At the r²SCAN level, Nb1 Ru2 Zn1 [Fm-3m, No. 225] shows an elastic constant C44 of 113.3 GPa, a Poisson's ratio (Hill average) of 0.328, a longitudinal speed of sound in a polycrystal of 5.889 km/s, a transverse speed of sound in a polycrystal of 2.978 km/s and an elastic Debye temperature of 407.6 K.
At the GGA-PBEsol level, ordered LiVSe₂.₅S₀.₅ [P1, No. 1] (remark: doubtful: it relaxed to a cell whose proportions differ from the given one's by over 8%) shows a bulk modulus of 20 GPa.
At the r²SCAN level, Cr1 In1 Mg1 S4 [Imma, No. 74] shows a hole mass (along b) of 0.48 m_e, a hole mass (along c) of 3.2 m_e and a hole mass (along a) of 5.5 m_e.
According to r²SCAN, Al3 La2 Rh2 [C2/m, No. 12] has a calculated band gap of 0.00 eV.
At the r2SCAN+rVV10 level, Co1 Mn1 Ni1 Se3 [P2₁/m, No. 11] shows a bulk modulus of 31 GPa.
According to r²SCAN, Tm3Au3Sb4 [I-43d] has a mean phonon frequency (Tm) of 84 cm-1, a mean phonon frequency (Au) of 90 cm-1 and a mean phonon frequency (Sb) of 123 cm-1.
According to r²SCAN, LaScCu10 [Pmmm] has a mean Bader basin volume (La) of 20.8 Å³, a mean Bader basin volume (Sc) of 11.8 Å³ and a mean Bader basin volume (Cu) of 14.2 Å³.
According to r2SCAN+rVV10, a-(SnO₂)₀.₅₅₈(ZnO)₀.₂₃₂(SiO₂)₀.₁₅₈(In₂O₃)₀.₀₅₃ (remark: a learned potential made the glass) has a harmonic heat capacity (100 K) of 0.177 J/(g K), a harmonic heat capacity (150 K) of 0.261 J/(g K), a harmonic heat capacity (200 K) of 0.328 J/(g K), a harmonic heat capacity (250 K) of 0.378 J/(g K), a harmonic heat capacity (300 K) of 0.416 J/(g K) and a harmonic heat capacity (400 K) of 0.466 J/(g K).
At the r²SCAN level, Mo1 Ru3 V2 [P4/mmm, No. 123] shows a mean Bader charge (V) of 1.13 e, a mean Bader charge (Mo) of 0.59 e and a mean Bader charge (Ru) of -0.95 e.
At the r2SCAN on a learned potential's paths level, interstitial oxygen (Oᵢ) diffusion in Cd2 O1 S1 [I-42d, No. 122] (path: the easiest that leads in all three directions) shows a migration barrier in all three directions of 1.79 eV.
According to r²SCAN, the (110) surface plane of Cd3 Mn1 Te4 [I-42m, No. 121] has a surface energy of 0.30 J/m2.
According to GGA-PBEsol, CrFe3S6 [R-3] has a density of states within about 0.2 eV of the Fermi level of 0.839 states/eV per atom, a spin polarisation near the Fermi level of 20.16 % and a largest spin moment on one atom of 1.519 μB.